Rb$_2$MnVF$_6$ in Fm-3m
functional: r2SCAN+U
E$_{hull}$: 2 meV atom⁻¹
density: 4.34 g/cm^3

Sr(OH)I in Pnma, CB electrons
functional: r2SCAN + spin-orbit coupling
thermopower at 900 K for a doping level of 1e+18 cm⁻³: -502 μV/K
thermopower at 900 K for a doping level of 1e+19 cm⁻³: -307 μV/K
thermopower at 900 K for a doping level of 1e+20 cm⁻³: -144 μV/K

BaLaPd$_2$Zn$_2$ in P-3m1
functional: r2SCAN
elastic shear modulus: 10.9 GPa
elastic modulus: 30.6 GPa
Poisson ratio: 0.41
density: 6.97 g/cm^3
bulk modulus (K): 55.2 GPa
universal elastic anisotropy index: 1.4

CoIrPt$_2$ in R3m
functional: r2SCAN
Fermi-level DOS projected onto Co 3d orbitals (per eV per Co atom): 1.39
Fermi-level DOS projected onto Ir 5d orbitals (per eV per Ir atom): 1.18
Fermi-level DOS projected onto Pt 5d orbitals (per eV per Pt atom): 0.96

B$_x$Ga$_{1-x}$N (x = 0.923) in F-43m, chemically disordered alloy
functional: r2SCAN
mixing enthalpy ΔH$_{mix}$: 110.9 meV atom⁻¹
regular-solution interaction parameter: 3.124 eV per shared site
density: 3.90 g/cm^3
excess volume over the linear Vegard interpolation between end members: 0.5 %

La4PNSe2 in P2/m
functional: r2SCAN+rVV10
product of resistivity and electron mean free path along the least favourable axis: 34.2 ×10⁻¹⁶ Ω m²

β-CoGa, single aluminum impurity atom
functional: r2SCAN
remark: it replaces Ga; with a chemical potential of -0.38 eV for the replaced atom
solution energy E$_{sol}$ (elemental solute reference): -1.09 eV

K5HCl4 in R-3m
functional: r2SCAN+rVV10
valence-band hole effective mass within the ab plane: 4.3 m_0